Computed values

Q: What does r²SCAN+U+rVV10 give for NaScVBr6 (space group P-31c)?
A: The opposite-spin valence band edge below the VBM is 1.45 eV and the fully spin-polarised energy range at the bottom of the conduction band is 0.02 eV.

Q: What does r²SCAN+rVV10 give for SrGa2Te4 (space group Cccm)?
A: The magnetic moment per atom is 0.0 μ_B/atom.